Crystal  Symmetry  Theory  Result
zinc blende boron nitride  -  DFT (PBEsol)  cell volume (Z = 4) 46.96 Å³; volume per atom 5.870 Å³
Zr2SiAsTe2  P-4m2  rev-vdW-DF2  volume of the unit cell (6 atoms) 137.7 Å³; volume per atom 22.94 Å³
WIr  P4/nmm  DFT (PBEsol)  unit cell volume 119.1 Å³; number of formula units Z 4; volume per atom 14.89 Å³
BaFeSn  P-1  r2SCAN meta-GGA  cell volume 2398 Å³; number of formula units Z 26